Computed values

At the r2SCAN meta-GGA level, Co3Ni5 (space group P2/m) shows an elastic constant C11 of 411 GPa, an elastic constant C12 of 176 GPa, an elastic constant C13 of 87.6 GPa, an elastic constant C22 of 295 GPa, an elastic constant C23 of 174 GPa and an elastic constant C33 of 410 GPa.
At the r2SCAN meta-GGA level, LaF3 (space group P63/mmc) shows an elastic constant C11 of 177 GPa, an elastic constant C12 of 125 GPa, an elastic constant C13 of 60.3 GPa, an elastic constant C33 of 250 GPa and an elastic constant C44 of 26.6 GPa.
At the r2SCAN meta-GGA level, Ni8GaB2 (space group C2/m) shows an elastic constant C44 of 66.6 GPa, an elastic constant C55 of 83.4 GPa and an elastic constant C46 of -20.6 GPa.
According to r2SCAN meta-GGA, LuBiO3 (space group R3c) has an elastic constant C11 of 131 GPa, an elastic constant C12 of 63.3 GPa, an elastic constant C13 of 20.0 GPa, an elastic constant C33 of 87.4 GPa, an elastic constant C44 of 29.9 GPa and an elastic constant C14 of 15.5 GPa.
At the r2SCAN+rVV10 level, Ag2InSe3 (space group Cc) shows an elastic constant C11 of 69.2 GPa, an elastic constant C12 of 48.2 GPa, an elastic constant C13 of 46.7 GPa, an elastic constant C22 of 74.0 GPa, an elastic constant C23 of 46.9 GPa and an elastic constant C33 of 73.7 GPa.
According to r2SCAN meta-GGA, Y2HfS5 (space group Pnma) has an elastic constant C11 of 135 GPa, an elastic constant C12 of 68.6 GPa, an elastic constant C13 of 56.4 GPa, an elastic constant C22 of 175 GPa, an elastic constant C23 of 59.8 GPa and an elastic constant C33 of 152 GPa.
At the r2SCAN meta-GGA level, Sc6GeAs2S3 (space group C2/m) shows an elastic constant C11 of 201 GPa, an elastic constant C12 of 38.6 GPa, an elastic constant C13 of 37.5 GPa, an elastic constant C22 of 174 GPa, an elastic constant C23 of 69.2 GPa and an elastic constant C33 of 173 GPa.
At the r2SCAN meta-GGA level, Zr3PtAl3 (space group Cmcm) shows an elastic constant C11 of 151 GPa, an elastic constant C12 of 106 GPa, an elastic constant C13 of 121 GPa, an elastic constant C22 of 237 GPa, an elastic constant C23 of 48.0 GPa and an elastic constant C33 of 225 GPa.